DFT results

TaRhSn in F-43m by GGA-PBEsol -> unit cell volume 229.4 Å³, number of atoms in the cell 12
AlSb in F-43m by r²SCAN -> cell volume V 235.8 Å³, number of atoms in the cell 8, volume per atom 29.47 Å³
KNaAl2Si2 in P4mm by r²SCAN -> unit cell volume 140.1 Å³, number of atoms in the cell 6, volume per atom 23.34 Å³
CaLa2B2N4 in Immm by r2SCAN+rVV10 -> unit cell volume 250.6 Å³, number of atoms in the cell 18
La2Cr2O3Te2 in I4/mmm by HSE (remark: not the ground state) -> conventional cell volume (18 atoms) 358.5 Å³
Mo2N3V in P-6m2 by GGA-PBEsol -> cell volume V 112.3 Å³, number of atoms in the cell 12
half-Heusler AsIrTi by r²SCAN -> unit cell volume 205.9 Å³, number of atoms in the cell 12
GaInSe2 in I4cm by rev-vdW-DF2 -> unit cell volume 414.2 Å³, number of atoms in the cell 16
O6Ra2TaTl in Fm-3m by GGA-PBEsol -> unit-cell volume (Z = 4) 608.7 Å³
Co3NiSi4 in P1 by r²SCAN -> cell volume 85.52 Å³, number of atoms in the cell 8
K3O4U in P2/c by r2SCAN+U -> conventional cell volume (Z = 2) 287.0 Å³
BaMgSi in P4/nmm by GGA-PBE -> conventional cell volume (6 atoms) 170.4 Å³
In3NiO6 in Pcca by r2SCAN+U -> unit-cell volume (80 atoms) 974.4 Å³
C40 chromium disilicide by SevenNet-l3i5 (machine-learned potential) -> unit-cell volume (9 atoms) 107.0 Å³, volume per atom 11.89 Å³
orthorhombic platinum monogermanide by GGA-PBE -> cell volume (8 atoms) 136.5 Å³
As2CaRu2 in I4/mmm by r2SCAN+rVV10 -> unit cell volume (10 atoms) 178.6 Å³, volume per atom 17.86 Å³
Br2I2Ir in P-1 by r2SCAN+rVV10 -> cell volume 1258 Å³, number of atoms in the cell 40
CoNd2S in R-3m by r²SCAN -> volume of the unit cell (hexagonal axes, 12 atoms) 292.3 Å³
Mg6SSeTe4 in P3m1 by MACE-MPA-0 (machine-learned potential) -> unit cell volume (Z = 1) 375.0 Å³, volume per atom 31.25 Å³
lithium telluride in P4/nmm by GGA-PBEsol -> unit cell volume 124.4 Å³, number of formula units Z 2
Sr2CuAsO in P21/m by r²SCAN -> cell volume V (10 atoms) 212.0 Å³
AgPd4Sr in F-43m by r²SCAN -> conventional cell volume (24 atoms) 442.6 Å³
Ba4O12PbZr3 in Im-3m by r2SCANh -> cell volume 597.5 Å³, number of formula units Z 2, volume per atom 14.94 Å³
N3NbTaTi in C2/c by DFT-LDA -> conventional cell volume 239.6 Å³, number of formula units Z 4
Al4As3P in Amm2 by r²SCAN -> unit cell volume (16 atoms) 356.4 Å³, volume per atom 22.27 Å³
Pd3Pt5 in R-3m by PET-MAD-S 1.6 (machine-learned potential) -> unit cell volume (hexagonal axes) 364.7 Å³, number of atoms in the cell 24, volume per atom 15.20 Å³
CdSnTe2 in Cmmm by GGA-PBE -> unit-cell volume (24 atoms) 729.1 Å³
ClO4Tl in F-43m by r²SCAN -> conventional cell volume 430.0 Å³, number of atoms in the cell 24, volume per atom 17.92 Å³
marcasite-type RuSb2 in Pnnm by GGA-PBE -> unit cell volume 131.1 Å³, number of atoms in the cell 6
LiCrUS4 in Imma by r²SCAN -> volume of the unit cell 604.5 Å³, number of atoms in the cell 28, volume per atom 21.59 Å³
Ni2AgSn in Cmcm by r²SCAN -> unit cell volume 231.4 Å³, number of formula units Z 4
GaInN4Sc2 in I-4m2 by PET-OMAD-S (machine-learned potential) -> unit cell volume 179.1 Å³, number of atoms in the cell 16